Calculations on Na$_2$MgMnF$_6$ (space group P2$_1$/c, #14) with r²SCAN+U yield an electron effective mass for density of states calculations of 0.34 m_0, a conduction band effective density of states N$_c$ at room temperature of 5e+18 cm^-3, an energy of the next same-spin conduction band above the lowest conduction band of 2.40 eV, a separation between the spin-up and spin-down conduction band minima of 0.46 eV, a hole mass of 30 m_0 and a valence-band density-of-states effective mass of 16 m_0.